Calculated properties

Formula, Space group, Case, Method, Cubic forces at classical thermal displacements percent of harmonic, Four phonon percent of heat carrying phonons scattering, Tunnelling percent of conductivity
monoclinic BiMnSe2I, No. 12, T = 300 K, r2SCAN+rVV10, 19, 11, 16
TiMnNiAl, F-43m, at 600 K, r²SCAN, 14, 10, 1
NaGeTaO5, C2/c, at 300 K, r²SCAN, 16, 21, 19
kutnahorite (CaMn(CO3)2), -, T = 600 K, r2SCAN+U, 18, 30, 26
CeNbO4, C2/c, at 600 K, r2SCAN+U, 21, 25, 35
orthorhombic bismuth niobate (BiNbO4), No. 52, T = 300 K, r²SCAN, 14, 14, 20
trigonal Er2O2(CN2), No. 164, T = 300 K, r²SCAN, 15, 12, 3
Ruddlesden–Popper Sr3Ti2O7, No. 139, T = 300 K, r²SCAN, 13, 14, 17